Calculated properties

MoMn2Si [Fm-3m] by PBEsol -> cell volume V 187.5 Å³, number of atoms in the cell 16
fcc Cr by ADP (force field) -> unit cell volume 53.70 Å³, number of atoms in the cell 4
Hf2Nb2C3 [C2/m] by PBEsol -> volume of the unit cell 184.2 Å³, number of atoms in the cell 14
Hf<sub>4</sub>N<sub>2</sub>AsSb [P-6m2] by HSE03 -> volume of the conventional unit cell (Z = 1) 127.9 Å³, volume per atom 15.99 Å³
Bi2In11Se16 [R-3m] by r²SCAN+rVV10 -> volume of the conventional unit cell (hexagonal axes) 2426 Å³, number of formula units Z 3, volume per atom 27.89 Å³
ZrTaCN [P6<sub>3</sub>mc] by r2SCAN -> cell volume V (8 atoms) 94.90 Å³
LaPdAl [P-6m2] by r2SCAN -> conventional cell volume 71.09 Å³, number of formula units Z 1
PbHf<sub>3</sub>C<sub>2</sub> [P6<sub>3</sub>/mmc] by PET-MAD-S 1.6 (machine-learned potential) -> volume of the conventional unit cell 192.0 Å³, number of atoms in the cell 12, volume per atom 16.00 Å³
Mn<sub>4</sub>LaMg<sub>3</sub>O<sub>12</sub> [Im-3] by PBE+U -> volume of the unit cell 414.4 Å³, number of atoms in the cell 40, volume per atom 10.36 Å³
Zn<sub>4</sub>Mg<sub>3</sub>S<sub>5</sub>Se<sub>2</sub> [R3m] by SevenNet-0+D3(BJ) (machine-learned potential) -> unit-cell volume (hexagonal axes, Z = 3) 907.7 Å³
K2PdF4 [I4/mmm] by PBE -> unit cell volume (Z = 2) 251.0 Å³, volume per atom 17.93 Å³
TeF<sub>4</sub> [P2<sub>1</sub>2<sub>1</sub>2<sub>1</sub>] by r²SCAN+rVV10 -> unit cell volume (40 atoms) 606.8 Å³, volume per atom 15.17 Å³
V<sub>2</sub>Ba<sub>3</sub>S<sub>8</sub> [R-3m] by PBE -> volume of the conventional unit cell (hexagonal axes, Z = 3) 1036 Å³, volume per atom 26.57 Å³
AlGa<sub>2</sub>Sb<sub>3</sub> [Imm2] by r2SCAN -> cell volume V (Z = 2) 348.6 Å³
Zn<sub>6</sub>S<sub>3</sub>Se<sub>2</sub>Te [P31m] by r2SCAN -> volume of the unit cell (Z = 1) 264.4 Å³, volume per atom 22.03 Å³
GaMnY<sub>3</sub>S<sub>7</sub> [P6<sub>3</sub>] by r2SCAN -> unit cell volume 500.2 Å³, number of atoms in the cell 24, volume per atom 20.84 Å³